DFT results

Compound; Symmetry; Case; Method; Remark; Magnetic moment per atom [μB per atom]
LaCoZn₃; Pm3̄m; at 15 GPa; SCAN; doubtful; 0.15